Computed values

crystal, symmetry, system, method, remark, result
ordered In1.5Ga0.5O3, "R-3, No. 148", conduction electrons, r2SCAN with spin–orbit coupling, -, highest power factor over relaxation time (300 K) 1.9 ×10¹⁰ W/(m K² s); highest power factor over relaxation time (600 K) 5.2 ×10¹⁰ W/(m K² s); highest power factor over relaxation time (900 K) 9.4 ×10¹⁰ W/(m K² s)
Co1 P1 Pd1, "P4/nmm, No. 129", conduction electrons, HSE06 with spin–orbit coupling, -, highest power factor over relaxation time (300 K) 1.7 ×10¹⁰ W/(m K² s); highest power factor over relaxation time (600 K) 8.2 ×10¹⁰ W/(m K² s); highest power factor over relaxation time (900 K) 15 ×10¹⁰ W/(m K² s)
Ge1 In2 S1, "I-42d, No. 122", conduction electrons, r2SCAN with spin–orbit coupling, "The undoped crystal's own electrons and holes change the coefficient by 10 μV/K or more up to 10¹⁸ per cm³ at 600 K and up to 10¹⁸ at 900 K, and the second set's often at heavier doping and lower temperature too. Those values hang on the gap, and on giving electrons and holes the same relaxation time. r2SCAN usually makes a gap too narrow. HSE06 gives these bands a gap of 0.70 eV", highest power factor over relaxation time (300 K) 0.76 ×10¹⁰ W/(m K² s); highest power factor over relaxation time (600 K) 2.1 ×10¹⁰ W/(m K² s); highest power factor over relaxation time (900 K) 4.0 ×10¹⁰ W/(m K² s)
Ca4 F2 O3, "C2/m, No. 12", conduction electrons, r2SCAN with spin–orbit coupling, -, "highest power factor over relaxation time (with a coefficient of at least 100 microvolt per K, 300 K) 3.2 ×10¹⁰ W/(m K² s); highest power factor over relaxation time (with a coefficient of at least 100 microvolt per K, 600 K) 18 ×10¹⁰ W/(m K² s)"